DFT results

Task: estimate the DFT-PBEsol result for NiAs-type PtSn (space group P63/mmc) (at 4 GPa).
Answer: S_298.15 81.10 J/(mol K)

Task: estimate the PET-MAD, by thermodynamic integration result for La2Pd2CuAl5 (space group Ibam, #72).
Answer: melting point predicted by a universal machine-learning interatomic potential 1199 K, melting enthalpy ΔHm from a foundation-model potential 167 kJ/mol and ΔV/V on melting (uMLIP) 2.6 %

Task: estimate the PBEsol, harmonic, at constant volume result for LiAuTe (space group F-43m) (element: Te).
Answer: PBEsol harmonic phonon heat capacity CV at 298 K 71.1 J/(mol K)

Task: estimate the r2SCAN, quasi-harmonic to first order, at constant pressure result for Na2LiBr3 (space group P-3m1).
Answer: constant-pressure heat capacity Cp at 300 K computed with the r2SCAN functional 157.2 J/(mol K)